Simulation summary

[r²SCAN] HfPdAl (P-62c): ħω_p (intraband, unscreened) = 2.05 eV, smallest principal Drude plasma energy ħω_p = 1.22 eV, lowest plasmon energy = 16.25 eV, absorptance averaged over the solar spectrum in the opaque limit = 44 %, visible light transmittance of a 10 nm film = 18 %, hyperbolic spectral bandwidth Δ(ħω) = 0.00 eV
[r2SCAN+U+rVV10] CdI2-type nickel dioxide: rigidity modulus = 53.9 GPa, elastic modulus (E) = 133 GPa, lateral contraction ratio ν = 0.24, mass per unit volume = 5.21 g/cm3, incompressibility K = 43.3 GPa, universal anisotropic index = 14